Simulation summary

Sr3Ge2O7 (#139)
functional: r2SCAN
volume: 12.1 Å³/atom

NiRhSn4 (P4/mmm), (201) surface, no spin
functional: r2SCAN
surface energy: 0.81 J/m2